Calculated properties

formula; symmetry; method; result
GeSi5; No. 119; LDA; "cell volume V 241.6 Å³; number of atoms in the cell 12"
BaReH9; P63/mmc; PBE; "cell volume V 231.7 Å³; number of formula units Z 2; volume per atom 10.53 Å³"